- Y$_{9}$Mg$_{5}$Ni$_{4}$ in P4/mmm: r²SCAN formation enthalpy -0.23 eV atom⁻¹